Calculated properties

When Sc2Au (Pnma) is calculated with r2SCAN, the hull distance is 0.0 meV per atom, the cohesion energy is 4.54 eV/atom, the DOS at EF is 0.57 per eV per atom, the bare linear specific-heat coefficient γb is 4.02 mJ/(mol K²), the calculated density is 7.47 g/cm³ and the formation energy per atom including spin-orbit coupling is -0.758 eV/atom.

We ran r²SCAN+rVV10 on Zr2Te3 (C2/m) and found that its hull distance is 33 meV per atom, its cohesion energy is 4.94 eV/atom, its DOS at EF is 0.49 per eV per atom, its bare linear specific-heat coefficient γb is 5.75 mJ/(mol K²), its calculated density is 6.66 g/cm³ and its formation energy per atom including spin-orbit coupling is -1.039 eV/atom.

When EuC6 (P63/mmc) is calculated with r2SCAN, the hull distance is 0.0 meV per atom, the cohesion energy is 6.95 eV/atom, the DOS at EF is 0.24 per eV per atom, the bare linear specific-heat coefficient γb is 3.92 mJ/(mol K²) and the calculated density is 4.83 g/cm³.

We ran r²SCAN+rVV10 on Y6SnTe5 (C2/m) and found that its hull distance is 6 meV per atom, its cohesion energy is 5.00 eV/atom, its DOS at EF is 0.46 per eV per atom, its bare linear specific-heat coefficient γb is 13.1 mJ/(mol K²), its calculated density is 6.11 g/cm³ and its formation energy per atom including spin-orbit coupling is -1.489 eV/atom.